[rVV10] SbS (P-3m1): volume of the unit cell (12 atoms) = 317.0 Å³
[HISS] Ag2PdY3 (P4/mmm, No. 123): unit cell volume = 140.5 Å³, number of formula units Z = 1